According to PET-MAD-S 1.6 (machine-learned potential), rhombohedral CsGaS2 (R-3m, rhombohedral) has a volume of the unit cell (hexagonal axes, Z = 3) of 287.3 Å³.

At the MACE-MPA-0 (machine-learned potential) level, monoclinic Sr2Ni2SnSi3 (Cm, monoclinic) shows a volume of the unit cell of 643.4 Å³ and a number of atoms in the cell of 32.

According to r2SCAN, tetragonal Ba3CaMg2 (P4/mmm, tetragonal) has a volume of the unit cell of 277.1 Å³ and a number of formula units Z of 1.

At the PET-MAD-S 1.6 (machine-learned potential) level, tetragonal La2PbGe2 (P4/mbm, tetragonal) shows a unit-cell volume (Z = 2) of 270.4 Å³ and a volume per atom of 27.04 Å³.

According to HSE06, triclinic LaPdO4 (P-1, triclinic) has a conventional cell volume (Z = 1) of 85.15 Å³.

At the PBEsol level, cubic NaLiAgBi (F-43m, cubic) shows a volume of the unit cell of 334.9 Å³ and a number of atoms in the cell of 16.

According to rev-vdW-DF2, hexagonal CaBi (P6_3/mmc, hexagonal) has a unit cell volume (4 atoms) of 137.1 Å³ and a volume per atom of 34.27 Å³.

According to GFN1-xTB (tight binding), 3R-WS2 (R3m, rhombohedral) has a unit cell volume (hexagonal axes, Z = 3) of 152.5 Å³.

At the PBEsol level, monoclinic Fe2Co2Pt4Ni5 (Cm, monoclinic) shows a volume of the unit cell of 316.7 Å³ and a number of atoms in the cell of 26.

At the PBEsol level, K2TeI6 (I4/m) shows a cell volume V of 729.7 Å³ and a number of formula units Z of 2.

At the PBEsol level, hexagonal Ir4SiGe (P-6m2, hexagonal) shows a unit cell volume of 83.42 Å³ and a number of formula units Z of 1.

According to MACE-MPA-0 (machine-learned potential), CaCoO2 (P4/mmm) has a unit cell volume of 49.26 Å³ and a number of formula units Z of 1.